Al3Mg/a-HfO2; DFT-r2SCAN (remark: a learned potential made the glass); work function of the separated electrode: 3.795 eV; W_sep (unrelaxed): 1.942 J m⁻²
crystalline Rh3Pb/a-HfO2; DFT-r2SCAN (remark: a learned potential made the glass); work function of the separated electrode: 4.410 eV; W_sep (unrelaxed): 0.887 J m⁻²
crystalline IrRu/a-Al2O3, with 2 interfacial O atoms per nm²; DFT-r2SCAN (remark: a learned potential made the glass); work function of the separated electrode: 5.742 eV; W_sep (unrelaxed): 1.673 J m⁻²
MoTi/a-HfO2; DFT-r2SCAN (remark: a learned potential made the glass); work function of the separated electrode: 3.705 eV; W_sep (unrelaxed): 3.559 J m⁻²
Y3Ga on amorphous Al2O3; DFT-r2SCAN (remark: a learned potential made the glass); work function of the separated electrode: 2.981 eV
Ta3Pt/a-ZrO2; DFT-r2SCAN (remark: a learned potential made the glass); work function of the separated electrode: 4.091 eV; W_sep (unrelaxed): 3.898 J m⁻²
crystalline MoRu on amorphous HfO2 with 4.5 O/nm² between them; DFT-r2SCAN (remark: a learned potential made the glass); work function of the separated electrode: 5.231 eV; W_sep (unrelaxed): 2.347 J m⁻²
crystalline W3Ti/a-ZrO2, with 2 interfacial O atoms per nm²; DFT-r2SCAN (remark: a learned potential made the glass); work function of the separated electrode: 4.345 eV; W_sep (unrelaxed): 3.565 J m⁻²
PtW on amorphous HfO2; DFT-r2SCAN (remark: a learned potential made the glass); work function of the separated electrode: 4.687 eV; W_sep (unrelaxed): 2.374 J m⁻²
crystalline Rh3Ir/a-Al2O3, with 7 interfacial O atoms per nm²; DFT-r2SCAN (remark: a learned potential made the glass); work function of the separated electrode: 6.219 eV; W_sep (unrelaxed): 1.271 J m⁻²
AlFe/a-HfO2; DFT-r2SCAN (remark: a learned potential made the glass); work function of the separated electrode: 4.124 eV; W_sep (unrelaxed): 2.076 J m⁻²
crystalline TaW/a-HfSiO4; DFT-r2SCAN (remark: a learned potential made the glass); work function of the separated electrode: 4.806 eV; W_sep (unrelaxed): 2.296 J m⁻²
largely disordered BaMo/a-Al2O3; DFT-r2SCAN (remark: a learned potential made the glass); work function of the separated electrode: 2.367 eV; W_sep (unrelaxed): 2.771 J m⁻²
crystalline TiC/a-ZrO2; DFT-r2SCAN (remark: a learned potential made the glass); work function of the separated electrode: 4.322 eV; W_sep (unrelaxed): 1.879 J m⁻²
Bi3Hf on amorphous Al2O3; DFT-r2SCAN (remark: a learned potential made the glass); work function of the separated electrode: 4.05 eV; W_sep (unrelaxed): 0.522 J m⁻²
crystalline HfV/a-ZrO2, with 4.5 interfacial O atoms per nm²; DFT-r2SCAN (remark: a learned potential made the glass); work function of the separated electrode: 3.728 eV; W_sep (unrelaxed): 3.820 J m⁻²